According to derived from r2SCAN and from the RPA on the volume (on r2SCAN's orbitals), tetragonal LiCuO (space group I4/mmm, no. 139) has a RPA contraction of -2.2 %.